| Compound | Space group | Theory | E_form [eV atom⁻¹] |
|---|---|---|---|
| WP4O12 | C2/m | r2SCAN+U | -2.24 |